Calculated properties

With r²SCAN, we obtain for the O 1s XPS peak of pyrochlore yttrium pyrogermanate [Fd-3m] (reference: IrO2, in space group 136) a binding energy EB (E_VBM = 0) of 528.23 eV, a shift in binding energy of -1.77 eV, an initial-state shift of -3.53 eV and a final-state screening contribution to the chemical shift of 1.76 eV.